Within r2SCAN, orthorhombic GaNiY$_{2}$Ge$_{5}$ (No. 38) is found to have a width of the photon-energy range with hyperbolic dispersion of 0.00 eV and a mean imaginary part of the interband dielectric function from 800 to 2500 nm of 39. Within HSE06, monoclinic Y$_{2}$LaNa$_{3}$Te$_{6}$ (No. 12) is found to have a calculated minimum direct band gap of 2.43 eV, a calculated band-gap energy (incl. SOC) of 1.61 eV and a calculated min. direct gap (incl. SOC) of 2.30 eV. Within PBEsol, MgCdO2 (R3m) (at 2 GPa) is found to have a wavenumber of the lowest-lying optical phonon at the Brillouin zone centre (negative if imaginary) of 79.21 1/cm. Within HSE06 + SOC, p-type transport in orthorhombic Ti$_{2}$La$_{2}$O$_{7}$ (No. 36) is found to have a maximum PF/τ at room temperature of 9.0 ×10¹⁰ W/(m K² s), a maximum PF/τ at 600 K of 14 ×10¹⁰ W/(m K² s) and a maximum PF/τ at 900 K of 18 ×10¹⁰ W/(m K² s). rhombohedral ZnHf$_{2}$N (No. 166) ((0001) biaxial strain, ε = +2.4%) was studied in r2SCAN, where its strain along the (0001) plane normal equals -1.822 %. V$_{Nb}^{×}$ in tetragonal Ga$_{3}$Nb$_{5}$ (No. 140) (Wyckoff position 4b (0, 0.5, 0.25), in the Nb-rich limit) was studied in r2SCAN, where its defect formation enthalpy ΔH$_{f}$ equals 2.55 eV. rhombohedral AlTiV₂O₆ (R3) was studied in r2SCAN+U shifted to the HSE06 gap, where its calculated absorption edge offset above E$_{g}$ equals 0.03 eV, its optical absorption edge at 10 μm⁻¹ (direct transitions only) equals 1.52 eV, its direct-transition absorption coefficient α(589 nm) equals 38 per μm and its theoretical maximum power conversion efficiency of a 0.5 μm thick solar cell from direct absorption equals 32.5 %. PtTi4Al5 (P4/m) (-1.2% uniaxial strain along [001]) was studied in HSE06, where its D(E) averaged from about 0.2 eV below to about 0.2 eV above E$_{F}$ equals 0.348 states/eV per atom.